DFT results

Mn11Ge8 [Pnma] by DFT (r2SCAN) -> average Bader volume of Mn 11.7 Å³, average Bader volume of Ge 17.4 Å³
Al3Ga3P2As4 [P3m1] by DFT-PBEsol -> C13 35.32 GPa, C33 160.1 GPa, C44 34.29 GPa, Poisson's ratio from the Hill-averaged bulk and shear moduli 0.263, empirical Vickers hardness estimate 6.418 GPa, speed of sound (longitudinal, polycrystalline) 5.661 km s⁻¹
GaNi6Te2 [I4mm] by DFT (r2SCAN) -> average Bader volume of Ni 11.6 Å³, average Bader volume of Ga 11.4 Å³, average Bader volume of Te 24.1 Å³
PbIn2SnCl6 [R3] by hybrid DFT (HSE06) -> computed smallest direct band-gap energy Eg,dir 3.54 eV, computed Eg (with SOC) 3.04 eV, computed direct band gap with SOC 3.21 eV
TlPuO3 [Fd-3m] by DFT (r2SCAN) -> magnitude of the spin contribution to the plutonium magnetic moment in the presence of SOC 2.69 μB, net spin moment with SOC 2.85 μB per formula unit
Bi2Na8Te [Immm] by r2SCAN+rVV10 -> Te 5p orbital occupancy per atom 5.3, tellurium 5p band centre (filled states only, valence band top at zero) -2.54 eV
In9Ir2Ba(10-10) slab [P6/mmm], top layer a half-occupied layer of BaIn, then 2 In by DFT (r2SCAN) -> specific surface energy 0.77 J/m²
Mo2TaTi [P4/mmm] by DFT (r2SCAN) -> ΔHf -0.10 eV atom⁻¹
C12H14N8S2 [C2/c] by r2SCAN+rVV10 shifted to the HSE06 gap -> long-wavelength limit of the optical refractive index n∞ 1.80, high-frequency dielectric constant ε∞ 3.22, n(589 nm) 1.84, Δn(λ → ∞) 0.162, birefringence at 589 nm 0.172, Abbe coefficient 28
USrRa2O6 [P21/c] by DFT (r2SCAN) -> hole mass 7° off the ab-plane normal 2.7 mₑ, effective hole mass along a direction 7° from the a axis 4.6 mₑ, b-axis hole mass mh,b 4.7 mₑ
ZrAsS(110) slab [P4/nmm] by r2SCAN+rVV10 -> specific surface energy 0.73 J/m²
Cu3BaO4 [Cmmm] by r2SCAN+U -> magnetization M 0.00 μB per atom
Sn3Te4 [R-3m] by r2SCAN+rVV10 -> per-axis rms displacement of Sn atoms from equilibrium at 298 K 0.130 Å, per-axis rms displacement of Te atoms from equilibrium at 298 K 0.123 Å
AuCoLa4 [C2/c] by DFT (r2SCAN) -> La 5d orbital occupancy per atom 2.3, mean energy of the filled lanthanum 5d states measured from the Fermi level -1.45 eV, La 4f orbital occupancy per atom 0.2, mean energy of the filled lanthanum 4f states measured from the Fermi level -1.46 eV, Co 3d orbital occupancy per atom 7.9, mean energy of the filled cobalt 3d states measured from the Fermi level -1.88 eV
OsAlCa2O6(11-2) slab [P21/c] by DFT (r2SCAN) -> specific surface energy 1.68 J/m²
a-Se0.69Ag0.25Si0.06 by r2SCAN+rVV10 (remark: a learned potential made the glass) -> density ρ 5.551 g/cc, Young's modulus E 26.805 GPa, mean coordination number ⟨r⟩ 3.533, average nearest-neighbor bond length 2.582 Å, ΔE_form -0.053 eV atom⁻¹
In2S3 [Cmc21] by r2SCAN+rVV10 -> monolayer thickness between outermost atomic centers 7.06 Å, interlayer spacing in the crystal 9.46 Å, shortest interlayer contact 3.69 Å
2H-WS2 [P63/mmc], C on S's site next to Re on W's site by DFT (r2SCAN) (remark: at or just beyond a band edge in HSE06) -> ε(1+/0) − Ev -0.13 eV
CuAgLi2Br4 [Pmn21] by r2SCAN+rVV10 -> hole effective mass along [100] 2.3 mₑ, hole effective mass along c 9.3 mₑ, b-axis hole mass mh,b 19 mₑ
Sc2S3 [Fddd], -1.6% uniaxial strain along [001] by hybrid DFT (HSE06) -> volume per atom 21.1 Å3/atom
NbYSrRaO6 [C2/c] by DFT (r2SCAN) -> energy above the ground-state hull 29 meV atom⁻¹, cohesive energy (E_coh) 6.42 eV atom⁻¹, density ρ 6.58 g/cc, spin-orbit-corrected formation energy per atom -3.331 eV atom⁻¹
Sn2SrP2 [P-3m1], 119Sn nuclear gamma resonance (NGR) spectrum by r2SCAN+rVV10 -> δ(Sn) relative to CaSnO3 or SnO2 2.94 mm/s, ΔEQ(Sn) 0.83 mm/s, tin electric field gradient (Vzz) -10.0 ×10²¹ V/m², Sn-site field-gradient asymmetry parameter 0.00
ZrHf4Sc4 [C2/m] by DFT (r2SCAN) -> ε2 at 0.5 eV excluding the intraband (Drude) term 49, ε2 at 0.75 eV excluding the intraband (Drude) term 48, ε2 at 1 eV excluding the intraband (Drude) term 42, ε2 at 1.25 eV excluding the intraband (Drude) term 32, ε2 at 1.5 eV excluding the intraband (Drude) term 25, ε2 at 2 eV excluding the intraband (Drude) term 22
GaAlAsSb [P3m1] by DFT-PBEsol -> volume per atom 25.7 Å3/atom
Ga2SbP [P-4m2] by HSE06 + SOC -> Seebeck coefficient Sa of the undoped material at 600 K -186 uV/K, Seebeck coefficient Sa of the undoped material at 900 K -142 uV/K, undoped c-axis Seebeck coefficient at 600 K -306 uV/K, undoped c-axis Seebeck coefficient at 900 K -183 uV/K
RbH2I [Pmmn] by rev-vdW-DF2 -> ΔHf -0.85 eV atom⁻¹
Sr2GeSe3 [C2/c] by r2SCAN+rVV10 -> unsigned quadrupole coupling constant (QCC) of Ge 47.6 MHz, highest Ge NQR frequency 7.92 MHz
EuFr2F4 [I4/mmm] by DFT (r2SCAN) -> saturation magnetic polarisation Js 0.46 T, spin polarization at EF 90 %
AuNd2P2O [C2/m] by DFT (r2SCAN) -> g(EF) 0.065 per eV per atom
Hf15RuO32 [P1] by DFT (r2SCAN) (remark: the magnetic order is undecided) -> maximum atomic magnetic moment μ_max 1.13 μB, saturation magnetic polarisation Js 0.04 T, E(lowest non-FM order) − E(FM) 0.0 meV per magnetic atom
InCl [Cmcm] by r2SCAN+rVV10 and r2SCAN -> electron polaron coupling constant α 2.24, electron polaron binding energy 47 meV, polaron effective mass m*p (electron) 0.60 mₑ, dimensionless Fröhlich hole–phonon coupling constant 2.17, Eb (hole polaron) 46 meV, effective mass of the hole polaron 0.55 mₑ
FePd15Sn4 [P4/mmm] by DFT (r2SCAN) -> DOS at the Fermi level (SOC included) 0.38 per eV per atom